Calculated properties

formula  space group  theory  result
ZrNiPdAl  #186  DFT (r2SCAN)  Ni quadrupolar coupling magnitude 8.96 MHz; highest NQR transition frequency for Ni 4.48 MHz; electric field gradient Vzz at Pd -4.29 ×10²¹ V/m²; (Vxx − Vyy)/Vzz at the Pd site 0.00; Pd quadrupolar coupling magnitude 68.4 MHz; highest NQR transition frequency for Pd 20.5 MHz
NbV2O7  #205  r2SCAN+U  V quadrupolar coupling magnitude 1.87 MHz; highest NQR transition frequency for V 0.401 MHz
Zr2N2Se  #71  DFT (r2SCAN)  N quadrupolar coupling magnitude 0.256 MHz; highest NQR transition frequency for N 0.225 MHz; electric field gradient Vzz at Se -6.97 ×10²¹ V/m²; (Vxx − Vyy)/Vzz at the Se site 0.51
AuGeSb2  #122  r2SCAN+rVV10  Sb quadrupolar coupling magnitude 177 MHz; highest NQR transition frequency for Sb 47.0 MHz